Compound & Symmetry & Functional & Result \\
\hline
CuHgInTe$_3$ & Cm & r²SCAN+rVV10 & volume of the conventional unit cell (12 atoms) 376.4 Å³ \\
TaNbO$_5$ & Cm & GGA-PBEsol & cell volume V (Z = 2) 193.9 Å³ \\